Simulation summary

Within r²SCAN, Li2PdO2 [Immm] is found to have a unit-cell volume of 103.0 Å³ and a number of atoms in the cell of 10.
MoCuAl4 [R-3m] was studied in r²SCAN, where its volume of the unit cell (hexagonal axes, Z = 3) equals 301.6 Å³.
Within LDA, AlIn2Ga2P5 [I-4m2] is found to have a unit cell volume of 435.3 Å³ and a number of formula units Z of 2.
Ag4SnGeSe2Te4 [Cm] was studied in PET-MAD-S 1.6 (machine-learned potential), where its conventional cell volume equals 732.8 Å³, its number of atoms in the cell equals 24 and its volume per atom equals 30.53 Å³.